With r2SCAN meta-GGA, we obtain for the Ni-Au-In compound NiAuIn2 in P-3m1, trigonal a formation energy per atom of -0.22 eV/atom.
Calculations on CdZn3O4 in P3m1 with r2SCAN meta-GGA yield a band gap pressure coefficient of -2.5 meV/GPa, a calculated band gap volume deformation potential of 0.33 eV, a calculated derivative of the smallest direct gap with respect to ln V of 0.33 eV and a K of 133 GPa.